Calculated properties

crystal & space group & theory & remark & result \\
\hline
RbFeBeAs2 & P42/mmc & r²SCAN+rVV10 & - & cell volume V 215.7 Å³; number of atoms in the cell 10 \\
Hg$_5$S$_3$Te$_2$ & No. 160 & r2SCAN & - & cell volume V (hexagonal axes) 890.5 Å³; number of formula units Z 3 \\
Ge$_2$Pd$_2$U & No. 139 & PBEsol & not the ground state & cell volume V 175.5 Å³; number of atoms in the cell 10 \\
Zr2PtIr3Si4 & P-4m2 & PET-OMat-S (machine-learned potential) & - & cell volume V 160.4 Å³; number of formula units Z 1 \\
Hf2PtGa2 & C2/m & PBEsol & - & cell volume V (20 atoms) 351.0 Å³ \\
La$_2$Mg & No. 123 & MACE-MPA-0 (machine-learned potential) & - & cell volume V (Z = 2) 198.8 Å³; volume per atom 33.13 Å³ \\
LiNa$_2$SbSe$_3$ & No. 198 & r²SCAN+rVV10 & - & cell volume V 679.6 Å³; number of formula units Z 4 \\
FeRhPtAl & Pmmm & MACE-MPA-0 (machine-learned potential) & - & cell volume V (4 atoms) 56.18 Å³ \\
Si$_4$TaTi & No. 22 & PET-MAD-S 1.6 (machine-learned potential) & - & cell volume V (24 atoms) 338.3 Å³ \\
Mo$_2$V & No. 139 & PBEsol & - & cell volume V 87.03 Å³; number of atoms in the cell 6 \\
HfS$_2$Sn$_2$Te$_4$ & No. 8 & rev-vdW-DF2 & - & cell volume V (Z = 2) 522.8 Å³ \\
Sr2RhO4 & I41/acd & r2SCAN & - & cell volume V 766.6 Å³; number of atoms in the cell 56; volume per atom 13.69 Å³ \\
Co$_2$Ni$_2$RuSi$_{10}$ & No. 107 & PET-MAD-S 1.6 (machine-learned potential) & - & cell volume V 394.6 Å³; number of atoms in the cell 30; volume per atom 13.15 Å³ \\
FeOPdTe & No. 129 & PBEsol & - & cell volume V 124.1 Å³; number of atoms in the cell 8 \\
MoSe$_4$W & No. 187 & PBE+D3(BJ) & - & cell volume V 118.8 Å³; number of formula units Z 1 \\
GeMo & No. 198 & PET-OMAD-S (machine-learned potential) & - & cell volume V 120.8 Å³; number of formula units Z 4 \\